DFT results

- ZrRhSb in F-43m: r²SCANh unit cell volume (12 atoms) 247.6 Å³
- Sn2Zn2SiGeO10 in C2, No. 5: SG4 unit cell volume 409.3 Å³, number of formula units Z 2
- fluorite titanium dioxide: PET-MAD-S 1.6 (machine-learned potential) unit cell volume 110.5 Å³, number of formula units Z 4, volume per atom 9.211 Å³
- LiKS in P4/nmm, No. 129: r²SCAN+rVV10 unit cell volume (6 atoms) 127.0 Å³
- PdAu in P-6m2, No. 187: DFT-LDA unit cell volume 30.90 Å³, number of formula units Z 1, volume per atom 15.45 Å³
- Pb2BaP2 in P63/mmc, No. 194: r²SCAN+rVV10 unit cell volume (10 atoms) 331.5 Å³
- SnMgLa2Te6 in Pmm2, No. 25: r²SCAN+rVV10 unit cell volume 2579 Å³, number of formula units Z 8
- CdPd3 in I4/mmm, No. 139: DFT (r2SCAN) unit cell volume (16 atoms) 253.8 Å³